Within PET-OMat-S (machine-learned potential), a (110)-oriented surface of Sc3VRu4 in P4/mmm, no. 123 (slab thickness = 4.4 Å) is found to have a surface energy of 1.82 J/m².